RbKF<sub>2</sub> (space group R-3m) | PET-MAD-S 1.6 (machine-learned potential) | cell volume (hexagonal axes) 245.9 Å³ | number of formula units Z 3 | volume per atom 20.49 Å³
Ir<sub>2</sub>Ga<sub>2</sub>Si (space group Pbcn) | DFT (r2SCAN) | unit cell volume (40 atoms) 598.4 Å³ | volume per atom 14.96 Å³